Calculated properties

1. Y5GaBi2 (space group Pbam): r²SCAN+rVV10 formation enthalpy -0.8 eV/atom